compound & space group & functional & result \\
\hline
Co2PtNi & Amm2 & SevenNet-l3i5 (machine-learned potential) & unit cell volume (Z = 4) 194.7 Å³ \\
NaBiHf$_2$O$_6$ & Fm-3m & SevenNet-l3i5 (machine-learned potential) & unit cell volume (40 atoms) 555.3 Å³; volume per atom 13.88 Å³ \\
Hf6TaSi7 & C2/m & PET-OMat-S (machine-learned potential) & unit cell volume 528.1 Å³; number of atoms in the cell 28 \\
Sr2AuAs & R3m & GGA-PBEsol & unit cell volume (hexagonal axes) 380.2 Å³; number of formula units Z 3; volume per atom 31.68 Å³ \\
cubic titanium(IV) oxide & Fm-3m & MACE-MPA-0 (machine-learned potential) & unit cell volume (12 atoms) 112.8 Å³; volume per atom 9.397 Å³ \\
Sc$_2$InAlN$_4$ & P3m1 & r²SCAN & unit cell volume 109.2 Å³; number of formula units Z 1 \\
Sc$_3$In$_2$GaN$_6$ & P3m1 & GGA-PBEsol & unit cell volume (Z = 1) 169.0 Å³ \\
Sc$_4$C$_2$Ge & R3m & LDA & unit cell volume (hexagonal axes, 21 atoms) 370.5 Å³ \\
Ti$_2$CuAl$_3$ & Pm & r2SCAN+D3(BJ)-ATM & unit cell volume 90.87 Å³; number of formula units Z 1 \\
AlSn$_2$N & P6$_3$/mmc & WC & unit cell volume (8 atoms) 149.8 Å³ \\
AgS$_2$ & Pa-3 & LDA & unit cell volume (Z = 4) 219.9 Å³ \\
Lu$_4$CO$_2$Se$_2$ & R-3m & rev-vdW-DF2 & unit cell volume (hexagonal axes) 466.3 Å³; number of atoms in the cell 27 \\
Co4Ni4CuRu5 & Pm & GGA-PBEsol & unit cell volume 163.9 Å³; number of formula units Z 1; volume per atom 11.71 Å³ \\
Sc3ZrH4S2 & P3m1 & GGA-PBEsol & unit cell volume 121.1 Å³; number of formula units Z 1 \\
IrPtCuAl & Pmmm & HSE & unit cell volume 53.58 Å³; number of atoms in the cell 4; volume per atom 13.39 Å³ \\
BaAuGe2 & R-3m & AM05 & unit cell volume (hexagonal axes, Z = 3) 289.3 Å³ \\
CaOs$_2$O$_6$ & P4$_2$/mnm & r²SCAN & unit cell volume (Z = 2) 212.0 Å³ \\
Na$_2$MnO$_2$ & P-1 & r²SCAN & unit cell volume 136.6 Å³; number of formula units Z 2 \\
RuCu & P-3m1 & r²SCAN & unit cell volume (80 atoms) 1017 Å³; volume per atom 12.71 Å³ \\
HfMo & Pm-3m & GGA-PBE & unit cell volume 36.76 Å³; number of atoms in the cell 2; volume per atom 18.38 Å³ \\
OsFe5Pt2 & Cmmm & MACE-MPA-0 (machine-learned potential) & unit cell volume (16 atoms) 212.1 Å³ \\
α-PbO2-type GeO2 & Pbcn & HSE & unit cell volume (12 atoms) 109.0 Å³ \\
SrTiO3 & P4mm & MACE-MPA-0+D3(BJ) (machine-learned potential) & unit cell volume (Z = 1) 60.26 Å³ \\
RbKTe$_2$ & P-62m & r2SCAN+rVV10 & unit cell volume (12 atoms) 532.4 Å³; volume per atom 44.37 Å³ \\
TiRu3C & Pm-3m & HSE & unit cell volume 62.72 Å³; number of formula units Z 1 \\
L10 FeNi & P4/mmm & PET-OMat-S (machine-learned potential) & unit cell volume (Z = 1) 22.38 Å³ \\
BaLu2NiO5 & Immm & r²SCAN & unit cell volume 235.8 Å³; number of formula units Z 2 \\
IrAl$_3$ & Cmcm & vdW-DF-cx & unit cell volume (16 atoms) 243.4 Å³; volume per atom 15.21 Å³ \\
Zn$_2$Cd$_2$SeTe$_3$ & Amm2 & LDA & unit cell volume 463.1 Å³; number of atoms in the cell 16 \\
Ca$_2$Mg$_3$Au & R-3m & WC & unit cell volume (hexagonal axes) 441.8 Å³; number of atoms in the cell 18; volume per atom 24.55 Å³ \\
Na$_2$Be$_4$(B$_2$O$_5$)(BO$_3$)$_2$ & P1 & BLYP & unit cell volume 1690 Å³; number of formula units Z 8 \\
NbMn$_2$Al & Fm-3m & GGA-PBEsol & unit cell volume (16 atoms) 208.3 Å³; volume per atom 13.02 Å³ \\